Simulation summary

At the DFT-r2SCAN level, orthorhombic intermetallic Sc2Au3Zn5 [Cmc21] shows a volume of the conventional unit cell (40 atoms) of 689.6 Å³.

At the DFT-r2SCAN level, tetragonal lanthanum rhodium copper carbide (La2RhCuC) [P4/mmm] shows a unit cell volume (Z = 1) of 108.8 Å³.

At the SevenNet-l3i5 (machine-learned potential) level, cubic intermetallic TaRu2Ag [Fm-3m] shows a unit-cell volume (Z = 4) of 255.2 Å³.

At the DFT-r2SCAN level, Li2CeN2 [P-3m1] shows a volume of the unit cell (5 atoms) of 60.20 Å³.

According to DFT-PBEsol, triclinic Hg4ZnSeTe4 [P1] has a volume of the unit cell of 319.8 Å³ and a number of formula units Z of 1.

According to DFT-PBEsol, trigonal CoSrAsO6 [P312] has a unit cell volume (9 atoms) of 110.7 Å³.

According to PET-OMat-S (machine-learned potential), monoclinic Ni2Hf3SiGe3 [Cm] has a unit-cell volume of 287.2 Å³, a number of formula units Z of 2 and a volume per atom of 15.95 Å³.

According to DFT-r2SCAN, orthorhombic perovskite NaSbO3 has a cell volume V (20 atoms) of 226.0 Å³ and a volume per atom of 11.30 Å³.

At the DFT-r2SCAN level, monoclinic intermetallic Ti3V4Mo2 [C2/m] shows a unit cell volume of 272.5 Å³ and a number of formula units Z of 2.

At the DFT-r2SCAN level, monoclinic Lu2Cu2STe3 [C2] shows a unit cell volume of 398.9 Å³, a number of formula units Z of 2 and a volume per atom of 24.93 Å³.

At the DFT-PBEsol level, hexagonal hafnium titanium germanide (HfTiGe) [P-62m] shows a unit cell volume of 155.9 Å³ and a number of atoms in the cell of 9.

According to DFT-HSE06, orthorhombic Au3AsS4 [Pmn21] (remark: doubtful: it relaxed to a cell whose proportions differ from the given one's by over 8%) has a volume of the unit cell (Z = 2) of 455.3 Å³.